Simulation summary

DFT (r2SCAN) run on YRuRh2C (space group P4/mmm) finished: calculated E_gap = 0.0 eV
r²SCAN+U run on MnNb2O6 (space group C2/m) finished: calculated E_gap = 2.8 eV
mBEEF run on Rb2VCl3F (space group Immm), +2.4% [001] uniaxial strain, lateral dimensions fixed (remark: not the ground state) finished: calculated E_gap = 1.4 eV
hybrid DFT (HSE06) run on C8H10CuN8O6 (space group P-1) finished: calculated E_gap = 3.3 eV
hybrid DFT (HSE06) run on CH4LaNaO7P2 (space group P21/c) finished: calculated E_gap = 7.0 eV
hybrid DFT (HSE06) run on LiTb2CuO2Se2 (space group P-4m2) (remark: 4f levels left out) finished: calculated E_gap = 2.9 eV
hybrid DFT (HSE06) run on Sc8Fe2InGa5 (space group I4/mmm) finished: calculated E_gap = 0.0 eV
hybrid DFT (HSE06) run on BiSbTe (space group Pnma) finished: calculated E_gap = 0.1 eV
hybrid DFT (HSE06) run on Rb2ZnU3S8 (space group R3m) finished: calculated E_gap = 2.3 eV
hybrid DFT (HSE06) run on KYSeS (space group R3m) finished: calculated E_gap = 2.9 eV
HSEsol run on MgCdZnTe3 (space group Cm) finished: calculated E_gap = 2.1 eV
r²SCAN+SOC run on BaLiSi (space group P6_3/mmc) finished: calculated E_gap = 0.0 eV
HISS run on MgZr3Sc3Sn (space group Pm) finished: calculated E_gap = 0.0 eV
r²SCAN+U run on Sr2NiRuO6 (space group Fm-3m) finished: calculated E_gap = 0.0 eV
PBEsol+DMFT run on CoPt4Cd (space group P4/mmm) finished: calculated E_gap = 0.0 eV
DFT (r2SCAN) run on V4GeSiN2 (space group P-6m2) finished: calculated E_gap = 0.0 eV
BLYP run on Ga2Al2AsBi3 (space group P3m1) finished: calculated E_gap = 0.0 eV
PBEsol+DMFT run on Pb2CuS3 (space group Immm) finished: calculated E_gap = 0.0 eV
hybrid DFT (HSE06) run on Rb3Co2H9 (space group P6_3/mmc) finished: calculated E_gap = 3.9 eV
DFT (r2SCAN) run on Ga4AlN2P3 (space group R3m), at a pressure of 10 GPa finished: calculated E_gap = 0.0 eV
hybrid DFT (HSE06) run on LuInO3 (space group P6_3cm) finished: calculated E_gap = 3.3 eV
hybrid DFT (HSE06) run on MgZn2Se3 (space group Imm2) finished: calculated E_gap = 2.8 eV
B3PW91 run on B3As2Sb (space group P3m1), -2.25% (10-10) biaxial strain finished: calculated E_gap = 1.6 eV
r²SCAN+rVV10 run on K2Tl3GaI6 (space group C2/m) finished: calculated E_gap = 2.6 eV
hybrid DFT (HSE06) run on SrZn2As2 (space group I4/mmm) finished: calculated E_gap = 0.7 eV
hybrid DFT (HSE06) run on Dy2TeS2 (space group Immm) (remark: 4f levels left out) finished: calculated E_gap = 2.5 eV
hybrid DFT (HSE06) run on cubic cadmium peroxide finished: calculated E_gap = 3.2 eV
hybrid DFT (HSE06) run on Li6TeO6 (lithium orthotellurate) (space group R-3) finished: calculated E_gap = 5.0 eV
SCAN run on Cs3TaSe3Te (space group Cmc2_1) finished: calculated E_gap = 2.4 eV
DFT (r2SCAN) run on Na5AgAs2S8 (space group Pm), uniaxial [010] strain of +1.5% finished: calculated E_gap = 2.0 eV
MN12-SX run on IrCuAl2 (space group Cmme) finished: calculated E_gap = 0.0 eV
hybrid DFT (HSE06) run on LaAmI4 (space group C2/c) finished: calculated E_gap = 0.6 eV